Calculated properties

Within r2SCAN+rVV10, the barium magnesium selenide BaMgSe₂ (No. 63) (remark: elastically unstable) is found to have an elastic constant (C44) of -4.0 GPa, an elastic constant (C55) of 22.2 GPa and an elastic constant (C66) of 38.3 GPa.